formula & space group & method & cell volume [Å³] & number of formula units Z \\
\hline
ScTaO4 & C2/c & GGA-PBEsol & 260.7 & 4 \\